DFT results

double perovskite TmSr₂SbO₆
functional: r²SCAN
elastic constant (C11): 254 GPa
elastic constant (C12): 114 GPa
elastic constant (C13): 94.3 GPa
elastic constant (C22): 253 GPa
elastic constant (C23): 80.9 GPa
elastic constant (C33): 281 GPa

Tl2ReTcS4 (space group P1)
functional: r²SCAN+rVV10
shear modulus: 14 GPa
Young's modulus: 38 GPa